Task: estimate the DFT-r2SCAN result for rhombohedral AlBi3Ga2H3Rb3 (space group R3).
Answer: D_calc 5.210 g cm⁻³, average nearest-neighbor distance 2.204 Å, a 7.827 Å, unit-cell parameter c 18.98 Å and average distance from Al to the nearest atom 1.650 Å

Task: estimate the DFT-r2SCAN result for rhombohedral Ca4Ga2Al intermetallic (space group R-3m).
Answer: main component Vzz of the EFG tensor at Ga -0.71 ×10²¹ V/m², EFG asymmetry parameter η at the Ga site 0.00, Ga NQCC (absolute value) 2.94 MHz, Ga NQR frequency ν_NQR (highest line) 1.47 MHz, main component Vzz of the EFG tensor at Al -0.09 ×10²¹ V/m² and EFG asymmetry parameter η at the Al site 0.00

Task: estimate the DFT-r2SCAN result for orthorhombic Rh5ZnGa6 intermetallic (space group Immm).
Answer: plasma frequency ωp 4.59 eV, root mean square (RMS) electron velocity on the Fermi surface 6.82 ×10⁵ m/s, bulk resistivity × electron mean free path 16.8 ×10⁻¹⁶ Ω m², min. plasma freq. 3.09 eV, largest principal plasma frequency 5.82 eV and best-axis ρλ 11.0 ×10⁻¹⁶ Ω m²

Q: What does r²SCAN+rVV10 give for a two-dimensional (2D) nanosheet of monoclinic Ge4Se3Te (space group P21/m) (1 monolayer)?
A: The cleavage energy is 0.46 J/m^2.

Q: What does DFT (LDA) give for tetragonal gadolinium rhodium silicide GdRh2Si2 (space group I4/mmm)?
A: The mean atomic volume is 15.8 Å^3/atom.

Q: What does DFT-r2SCAN give for an orthorhombic thorium nickel phosphide ThNi5P2(1 0 3) slab (space group Immm) (spin-paired calculation)?
A: The work function φ is 4.19 eV.

Task: estimate the SevenNet-0 (machine-learned potential) result for tetragonal AlLaSn intermetallic (space group I4/mmm).
Answer: compression modulus 64 GPa

Q: What does r²SCAN+rVV10 give for amorphous zinc hafnium tin indium oxide (Hf/(Zn+Hf+Sn+In) = 0.17, Sn/(Zn+Hf+Sn+In) = 0.16, In/(Zn+Hf+Sn+In) = 0.14) (remark: a learned potential made the glass)?
A: The Cahill-Pohl minimum thermal conductivity at room temperature is 0.96 W/mK, the κ_min (Cahill-Pohl, high-T limit) is 1.1 W/mK, the compressional wave velocity is 5.17 km/s and the transverse speed of sound is 2.56 km/s.